Simulation summary

vdW-DF-C09 predicts that In<sub>4</sub>Ga<sub>2</sub>AsSb<sub>5</sub> [P3m1, no. 156] has a cell volume (Z = 1) of 386.6 Å³ and a volume per atom of 32.22 Å³. DFT-PBE gives Ti<sub>2</sub>Co<sub>3</sub>Al<sub>3</sub> [P-4m2, no. 115] a cell volume (Z = 1) of 106.6 Å³ and a volume per atom of 13.33 Å³. DFT-PBEsol predicts that InAl<sub>2</sub>PAs<sub>2</sub> [I-4m2, no. 119] has a cell volume (12 atoms) of 283.6 Å³ and a volume per atom of 23.64 Å³. SevenNet-l3i5 (machine-learned potential) predicts that Mn<sub>5</sub>CoPt<sub>2</sub> [I4/mmm, no. 139] has a cell volume of 199.5 Å³ and a number of formula units Z of 2. PET-OMAD-S (machine-learned potential) predicts that AgPSe [Pnma] has a cell volume of 264.1 Å³ and a number of formula units Z of 4. DFT-PBEsol gives InAlGaN<sub>3</sub> [Cc, no. 9] a cell volume (24 atoms) of 293.5 Å³. PET-OMat-S (machine-learned potential) predicts that NbVN<sub>2</sub> [P-6m2, no. 187] has a cell volume of 39.64 Å³ and a number of atoms in the cell of 4. PET-OMat-S (machine-learned potential) predicts that MoCo3 [Pm-3m] has a cell volume of 45.93 Å³, a number of atoms in the cell of 4 and a volume per atom of 11.48 Å³. r²SCAN+rVV10 predicts that BaAl<sub>2</sub>Ge<sub>2</sub> [Pnma, no. 62] has a cell volume of 477.0 Å³ and a number of atoms in the cell of 20. DFT-PBEsol gives Zr<sub>4</sub>Cu<sub>4</sub>SiGe<sub>3</sub>As<sub>4</sub> [I-42m, no. 121] a cell volume of 515.3 Å³ and a number of formula units Z of 2. DFT-PBE predicts that AlB<sub>2</sub>N<sub>2</sub>P [P3m1, no. 156] has a cell volume (6 atoms) of 58.62 Å³. DFT-r2SCAN predicts that CaPtAl<sub>3</sub> [Fmm2, no. 42] has a cell volume of 392.5 Å³ and a number of atoms in the cell of 20. DFT-r2SCAN gives Mg<sub>5</sub>FeS<sub>6</sub> [C2/m, no. 12] a cell volume (Z = 2) of 413.6 Å³. DFT-r2SCAN predicts that Ti<sub>2</sub>Sn<sub>3</sub>O<sub>10</sub> [Pca2<sub>1</sub>, no. 29] has a cell volume (60 atoms) of 685.2 Å³. SevenNet-l3i5 (machine-learned potential) predicts that AuZnGe [F-43m, no. 216] has a cell volume of 235.1 Å³, a number of atoms in the cell of 12 and a volume per atom of 19.59 Å³. DFT-r2SCAN gives Sr<sub>2</sub>Ca<sub>2</sub>SnS<sub>5</sub> [C2/m, no. 12] a cell volume (20 atoms) of 507.0 Å³. DFT-r2SCAN gives lithium tantalate (LiTaO<sub>3</sub>) [R3m, no. 160] a cell volume (hexagonal axes, Z = 3) of 184.0 Å³ and a volume per atom of 12.27 Å³. DFT-HSE06 gives calcium peroxide (CaO<sub>2</sub>) [Pna2<sub>1</sub>, no. 33] a cell volume of 149.8 Å³, a number of formula units Z of 4 and a volume per atom of 12.49 Å³. DFT-r2SCAN gives CsKAgLaCl<sub>6</sub> [F-43m, no. 216] a cell volume of 1301 Å³ and a number of formula units Z of 4. DFT-r2SCAN gives LaGa<sub>2</sub>Al [Ama2, no. 40] a cell volume of 349.9 Å³ and a number of formula units Z of 4. MS-B86bl predicts that Ca<sub>2</sub>Ni<sub>3</sub> [P-3m1, no. 164] has a cell volume of 113.6 Å³ and a number of atoms in the cell of 5. DFT-r2SCAN predicts that TlIn<sub>2</sub>AlF<sub>6</sub> [P-1, no. 2] has a cell volume of 169.0 Å³, a number of formula units Z of 1 and a volume per atom of 16.90 Å³. PW91 predicts that B2 RuAl [Pm-3m] has a cell volume (2 atoms) of 27.17 Å³. DFT-r2SCAN gives Nb<sub>2</sub>CoP [P2<sub>1</sub>/m, no. 11] a cell volume (Z = 2) of 115.5 Å³.